DFT results

CaRhCu4 in No. 216 was studied in vdW-DF3-opt2, where its unit-cell volume (Z = 4) equals 336.3 Å³ and its volume per atom equals 14.01 Å³.
BaInSb in No. 62 was studied in r²SCAN+rVV10, where its unit-cell volume equals 433.7 Å³ and its number of atoms in the cell equals 12.
Within PET-OMAD-S (machine-learned potential), ordered BaSe0.5Te0.5 in No. 59 is found to have a unit-cell volume (8 atoms) of 308.4 Å³ and a volume per atom of 38.55 Å³.
Within PET-OMat-S (machine-learned potential), Ti3NiN in Cmcm is found to have a unit-cell volume of 257.3 Å³ and a number of atoms in the cell of 20.
Within PBEsol, SnMgSi2N4 in No. 8 is found to have a unit-cell volume of 191.2 Å³ and a number of formula units Z of 2.
Cs4BiSb3 in No. 2 was studied in r2SCAN, where its unit-cell volume (16 atoms) equals 780.5 Å³.
Within PBEsol, AgCuAl2 in No. 156 is found to have a unit-cell volume of 59.89 Å³ and a number of atoms in the cell of 4.
Within r2SCAN, Nb2Mo5 in No. 166 is found to have a unit-cell volume (hexagonal axes, Z = 3) of 341.6 Å³.
Within PBE0, HoPO4 in I41/amd is found to have a unit-cell volume of 283.2 Å³, a number of atoms in the cell of 24 and a volume per atom of 11.80 Å³.
Within r2SCAN, Zr2Co2In in P4/mbm is found to have a unit-cell volume of 174.4 Å³ and a number of formula units Z of 2.
luzonite-type In3GaAs4 in P-43m was studied in r²SCAN+rVV10, where its unit-cell volume equals 213.1 Å³ and its number of formula units Z equals 1.
Within r²SCAN+rVV10, Y2MnTe4 in No. 166 is found to have a unit-cell volume (hexagonal axes, 21 atoms) of 664.0 Å³.
Within SevenNet-l3i5+D3(BJ) (machine-learned potential), cristobalite-type BPO4 in I-4 is found to have a unit-cell volume (12 atoms) of 127.3 Å³.
Mg2Be3(PO4)3(OH)·6H2O in No. 173 was studied in r2SCAN, where its unit-cell volume (80 atoms) equals 689.6 Å³ and its volume per atom equals 8.620 Å³.
SnPbSi2O8 in No. 44 was studied in MACE-MPA-0+D3(BJ) (machine-learned potential), where its unit-cell volume equals 255.0 Å³, its number of atoms in the cell equals 24 and its volume per atom equals 10.63 Å³.
SrNiSn3 in No. 107 was studied in r2SCAN, where its unit-cell volume (Z = 2) equals 245.5 Å³ and its volume per atom equals 24.55 Å³.
Within r²SCAN+D3(BJ), NbMo8 in No. 139 is found to have a unit-cell volume (Z = 2) of 281.9 Å³.
TiCuZnGa in No. 47 was studied in PBEsol, where its unit-cell volume (Z = 1) equals 55.64 Å³ and its volume per atom equals 13.91 Å³.
Mg2Ti3B2O4 in No. 166 was studied in HSE06, where its unit-cell volume (hexagonal axes, Z = 3) equals 306.2 Å³ and its volume per atom equals 9.280 Å³.
TaTiRu6 in P4/mmm was studied in HISS+SOC, where its unit-cell volume (Z = 1) equals 111.2 Å³.
Zr4Nb2C3N3 in No. 156 was studied in PBEsol, where its unit-cell volume equals 140.7 Å³ and its number of atoms in the cell equals 12.
LiTaO2 in No. 194 was studied in r²SCANh, where its unit-cell volume equals 75.36 Å³ and its number of formula units Z equals 2.
NiAl5 in No. 12 was studied in EAM (force field), where its unit-cell volume equals 188.9 Å³ and its number of atoms in the cell equals 12.
Within r2SCAN, Mg3Ag3Ga2 in No. 189 is found to have a unit-cell volume (Z = 1) of 146.2 Å³.
YGeRuO6 in No. 149 was studied in r²SCAN+rVV10, where its unit-cell volume (9 atoms) equals 105.8 Å³.
Na3EuBr6 in No. 146 was studied in r²SCAN+rVV10, where its unit-cell volume (hexagonal axes, Z = 3) equals 916.8 Å³.
PdSiS4 in P-1 was studied in SCAN+rVV10, where its unit-cell volume equals 111.5 Å³, its number of atoms in the cell equals 6 and its volume per atom equals 18.58 Å³.
Within HSE06, LuSb2O4Cl in No. 123 is found to have a unit-cell volume of 122.1 Å³, a number of formula units Z of 1 and a volume per atom of 15.26 Å³.
Within r2SCAN, NiGe in No. 221 is found to have a unit-cell volume of 25.36 Å³, a number of atoms in the cell of 2 and a volume per atom of 12.68 Å³.
Within r²SCAN+rVV10, Ac4GeTe3 in Cmmm is found to have a unit-cell volume of 590.4 Å³ and a number of formula units Z of 2.
CsRbAg4I6 in Amm2 was studied in PBEsol, where its unit-cell volume equals 908.9 Å³ and its number of atoms in the cell equals 24.
Within WC, SnSeO5 in No. 15 is found to have a unit-cell volume of 407.0 Å³ and a number of atoms in the cell of 28.